Calculated properties

compound; case; theory; partition energy in In0.5Ga0.5P relative to GaAs [eV]
iron substituted for gallium or indium at the interface between In0.5Ga0.5P and the GaAs(001) substrate; 1.56·10¹⁴ at./cm²; DFT-HSE06; -0.16